Compound, Symmetry, Theory, Result
ScAgC, F-43m, r²SCAN, atomic volume 14.4 Å^3/atom
CaZn2As2, P-3m1, r²SCAN, mean Bader basin volume V_Bader of Ca 13.9 Å^3; mean Bader basin volume V_Bader of Zn 15.1 Å^3; mean Bader basin volume V_Bader of As 30.0 Å^3